With PBEsol, we obtain for Rb3TiCl6 (R-3) (remark: another spin order may be lower) a total magnetic moment of 1.0 μB/formula unit.